Computed values

formula, symmetry, method, mean free path of electrons at 300 K [nm]
YMgGa, P4/nmm, "phonons alone in PBEsol, at 300 K", 5.1
rammelsbergite (NiAs2), Pnnm, "phonons alone in PBEsol, at 300 K", 10.3
Zr6RuBi2, P-62m, "phonons alone in r2SCAN, at 300 K", 1.4
CuS, Amm2, "phonons alone in PBEsol, at 300 K", 7.3
CeHf3N4, R-3m, "phonons alone in PBEsol, at 300 K", 9.5
MgPt2Be, P4/mmm, "phonons alone in PBEsol, at 300 K", 30.8
Hf2PdSb3, P-4m2, "phonons alone in r2SCAN, at 300 K", 5.1
Pt2CdZn, P4/mmm, "phonons alone in PBEsol, at 300 K", 36.8
Ta3NbC4, R-3m, "phonons alone in PBEsol, at 300 K", 4.5
PdIn2, Fm-3m, "phonons alone in r2SCAN, at 300 K", 15.9
SrNiP, P-6m2, "phonons alone in PBEsol, at 300 K", 7.6
Sr2MgPt2, Immm, "phonons alone in PBEsol, at 300 K", 15.3
Ni5Be2H2, I4/mmm, "phonons alone in PBEsol, at 300 K", 18.3
InBi, P4/nmm, "phonons alone in PBEsol, at 300 K", 11.1
MgPd2Zn, P4/mmm, "phonons alone in PBEsol, at 300 K", 32.4
Zr3HgN, Pm-3m, "phonons alone in PBEsol, at 300 K", 2.7
Ni2Po2Cl, R-3m, "phonons alone in PBEsol, at 300 K", 7.3
CsCl-type ScAl, -, "phonons alone in PBEsol, at 300 K", 13.0
YbNiPF, P4/nmm, "phonons alone in PBEsol, at 300 K", 4.4
Nb3Re, P4/mmm, "phonons alone in PBEsol, at 300 K", 14.4
LuNiZnIn4, P4/mmm, "phonons alone in PBEsol, at 300 K", 13.5